First-principles data

Cs2AgVBr6 (Fm-3m)
functional: r²SCAN+U+rVV10
number of electrons in occupied 5p states per Cs atom: 6.0
Cs 5p-band center vs. VBM (occupied states): -6.72 eV
number of electrons in occupied 4d states per Ag atom: 9.9
Ag 4d-band center vs. VBM (occupied states): -2.14 eV
number of electrons in occupied 3d states per V atom: 3.4
V 3d-band center vs. VBM (occupied states): -1.54 eV

SrBiNbO6 (P-31c)
functional: r²SCAN
number of electrons in occupied 2p states per O atom: 5.0
O 2p-band center vs. VBM (occupied states): -1.57 eV

InRu5Y2Si2 (P4/mbm)
functional: r²SCAN
number of electrons in occupied 4d states per Y atom: 2.0
E_F-referenced center of mass of the occupied Y 4d partial DOS: -2.32 eV
number of electrons in occupied 4d states per Ru atom: 7.5
E_F-referenced center of mass of the occupied Ru 4d partial DOS: -1.99 eV
number of electrons in occupied 5s states per In atom: 1.0
E_F-referenced center of mass of the occupied In 5s partial DOS: -6.04 eV

Sn4Ca3Sr2 (P21/c)
functional: r²SCAN
number of electrons in occupied 5s states per Sn atom: 1.7
E_F-referenced center of mass of the occupied Sn 5s partial DOS: -6.77 eV
number of electrons in occupied 5p states per Sn atom: 3.8
E_F-referenced center of mass of the occupied Sn 5p partial DOS: -1.33 eV

RhLaP (I41md)
functional: r²SCAN
number of electrons in occupied 5d states per La atom: 2.0
number of electrons in occupied 4f states per La atom: 0.2
E_F-referenced center of mass of the occupied La 4f partial DOS: -1.81 eV
number of electrons in occupied 4d states per Rh atom: 8.4
E_F-referenced center of mass of the occupied Rh 4d partial DOS: -2.50 eV
number of electrons in occupied 3p states per P atom: 3.7

ZnLaGe (I41md)
functional: r²SCAN
number of electrons in occupied 4s states per Ge atom: 1.5
E_F-referenced center of mass of the occupied Ge 4s partial DOS: -8.54 eV
number of electrons in occupied 4p states per Ge atom: 3.5
E_F-referenced center of mass of the occupied Ge 4p partial DOS: -2.23 eV

PtLaAs (I41md)
functional: r²SCAN
number of electrons in occupied 4s states per As atom: 1.5
E_F-referenced center of mass of the occupied As 4s partial DOS: -11.71 eV
number of electrons in occupied 4p states per As atom: 3.7
E_F-referenced center of mass of the occupied As 4p partial DOS: -3.66 eV

Pd3AgS4 (P42/m)
functional: r²SCAN
number of electrons in occupied 4d states per Ag atom: 9.6
E_F-referenced center of mass of the occupied Ag 4d partial DOS: -4.35 eV
number of electrons in occupied 4d states per Pd atom: 8.9
E_F-referenced center of mass of the occupied Pd 4d partial DOS: -2.75 eV
number of electrons in occupied 3p states per S atom: 4.5
E_F-referenced center of mass of the occupied S 3p partial DOS: -3.70 eV

LaBrCl2 (P21/m)
functional: r²SCAN+rVV10
number of electrons in occupied 5d states per La atom: 1.6
number of electrons in occupied 4f states per La atom: 0.2
La 4f-band center vs. VBM (occupied states): -1.39 eV
number of electrons in occupied 4p states per Br atom: 5.4
Br 4p-band center vs. VBM (occupied states): -1.13 eV
number of electrons in occupied 3p states per Cl atom: 5.4

SnHgK2Te2Se2 (Fmm2)
functional: r²SCAN+rVV10
number of electrons in occupied 3p states per K atom: 6.0
K 3p-band center vs. VBM (occupied states): -13.65 eV
number of electrons in occupied 5d states per Hg atom: 10
Hg 5d-band center vs. VBM (occupied states): -6.27 eV
number of electrons in occupied 5s states per Sn atom: 1.3
Sn 5s-band center vs. VBM (occupied states): -7.58 eV

Sc3Cu2Zn3 (P-62m)
functional: r²SCAN
number of electrons in occupied 3d states per Sc atom: 2.1
E_F-referenced center of mass of the occupied Sc 3d partial DOS: -1.78 eV
number of electrons in occupied 3d states per Cu atom: 9.7
E_F-referenced center of mass of the occupied Cu 3d partial DOS: -3.64 eV
number of electrons in occupied 3d states per Zn atom: 10
E_F-referenced center of mass of the occupied Zn 3d partial DOS: -7.27 eV

RbGa2P5O16 (Pc)
functional: r²SCAN
number of electrons in occupied 3p states per P atom: 1.1
P 3p-band center vs. VBM (occupied states): -5.69 eV
number of electrons in occupied 2p states per O atom: 5.0
O 2p-band center vs. VBM (occupied states): -3.01 eV

HfInCsF6 (P312)
functional: r²SCAN
number of electrons in occupied 5d states per Hf atom: 1.4
Hf 5d-band center vs. VBM (occupied states): -4.70 eV
number of electrons in occupied 2p states per F atom: 5.6
F 2p-band center vs. VBM (occupied states): -3.69 eV

UY3Rb4Se8 (R-3m)
functional: r²SCAN+rVV10
number of electrons in occupied 4p states per Rb atom: 6.0
Rb 4p-band center vs. VBM (occupied states): -12.45 eV
number of electrons in occupied 4d states per Y atom: 1.7
number of electrons in occupied 6d states per U atom: 2.0
number of electrons in occupied 5f states per U atom: 3.1
U 5f-band center vs. VBM (occupied states): -0.47 eV

V2IrS4 (C2/m)
functional: r²SCAN
number of electrons in occupied 5d states per Ir atom: 7.6
E_F-referenced center of mass of the occupied Ir 5d partial DOS: -3.64 eV
number of electrons in occupied 3d states per V atom: 3.8
E_F-referenced center of mass of the occupied V 3d partial DOS: -2.16 eV
number of electrons in occupied 3p states per S atom: 4.6
E_F-referenced center of mass of the occupied S 3p partial DOS: -4.61 eV

TaRa2Li3N4 (C2/c)
functional: r²SCAN
number of electrons in occupied 5d states per Ta atom: 3.1
Ta 5d-band center vs. VBM (occupied states): -2.33 eV
number of electrons in occupied 2p states per N atom: 4.6
N 2p-band center vs. VBM (occupied states): -1.42 eV